First-principles data

rhombohedral K₃U₂Se₆ (R3̄c) by HSE06 hybrid DFT -> calculated E_gap 1.26 eV
rhombohedral LuAlO₃ (R3̄c) by HSE06 hybrid DFT -> calculated E_gap 6.97 eV
tetragonal Ce₄NpS₁₀ (I4/m) by HSE06 hybrid DFT -> calculated E_gap 1.73 eV
monoclinic Ba₃O₂(PO₄) (Cm) by HSE06 hybrid DFT -> calculated E_gap 2.41 eV
MoRh (P4/mmm), (110) surface, 5.8 Å film by HSE06 hybrid DFT -> calculated E_gap 0.00 eV [measured: bulk MoRh (phase not stated): band gap 0 eV (a metal, no gap)]
orthorhombic AlOCl (Pmmn) by BLYP (remark: it relaxed far from the starting structure) -> calculated E_gap 5.53 eV
Zr4S5Se2Te (P3m1), at 6 GPa by HSE06+D3(BJ) -> calculated E_gap 0.00 eV
hexagonal MnNi₇ (P6̄m2) by GGA-PBEsol -> calculated E_gap 0.00 eV
orthorhombic Cs₂HgZrSe₄ (Fddd) by r2SCAN+rVV10 -> calculated E_gap 2.42 eV
trigonal NbSnS₂Se₂ (P3̄m1) by HSE06+D3(BJ) -> calculated E_gap 0.00 eV
monoclinic Ag₃ZnF₆ (P2₁/c) by HSE06 hybrid DFT -> calculated E_gap 1.58 eV
Rb2SiSeS2 (C2/m) by HSE06 hybrid DFT -> calculated E_gap 3.51 eV